DFT results

* Pt₆Cu₃AlIn₂ (space group C2/m, no. 12): PBEsol ρ_calc 15.26 g/cm³, mean nearest-neighbour (NN) spacing 2.654 Å, lattice constant a 9.292 Å, unit-cell edge length b 5.646 Å, c-axis length 6.731 Å, β (conventional cell) 94.46 °
* VTi₃C₂Si₂ (space group Pmm2, no. 25): PBEsol formation enthalpy -0.34 eV per atom
* Mg4La2AuAg (space group Amm2): PBEsol Debye temperature from elastic constants 242.0 K
* NdAlGe (space group I4₁md, no. 109): HSE06+D3 formation enthalpy -0.85 eV per atom
* SrAgAuGa₂ (space group Imm2, no. 44): r2SCAN elastic stiffness constant C44 15.1 GPa, elastic stiffness constant C55 26.5 GPa, elastic stiffness constant C66 13.8 GPa
* Ba₂InPaO₆ (space group Fm3̄m, no. 225): r2SCAN density of states effective mass for electrons 43 m0, effective density of states at the conduction band edge at 300 K 7e+21 cm⁻³, energy separation to the next conduction band 0.71 eV, effective mass of a hole (m*h) 1.2 m0, hole DOS effective mass 11 m0, effective density of states for holes at T = 300 K 9.6e+20 cm⁻³
* AgSbAsO6 (space group C2/c): r2SCAN Vzz at the As nucleus 4.41 ×10²¹ V/m², EFG asymmetry (As) 0.13, abs(CQ) for As 33.2 MHz, position of the highest-frequency peak in the arsenic NQR spectrum 16.6 MHz
* Sr₂(CN₂)F₂ (space group P3̄m1, no. 164), holes in the valence band: r2SCAN+SOC (remark: The holes are so heavy that they may hop rather than move in bands, which the calculation assumes) thermoelectric power at 900 K and a carrier density of 1e+18 cm⁻³ 905 uV/K, thermoelectric power at 900 K and a carrier density of 1e+19 cm⁻³ 707 uV/K, thermoelectric power at 900 K and a carrier density of 1e+20 cm⁻³ 508 uV/K, thermoelectric power at 900 K and a carrier density of 1e+21 cm⁻³ 308 uV/K